formula, space group, functional, result
Cd1 Mg1 S2, P4/mmm, r2SCAN, effective mass of electrons in the (001) plane 0.27 m0; electron effective mass along [001] 0.19 m0
C10H13BrO4S, P-1, r2SCAN+rVV10, me* at 4° from the (010) plane normal 12 m0; electron effective mass at 19° from [10−1] 39 m0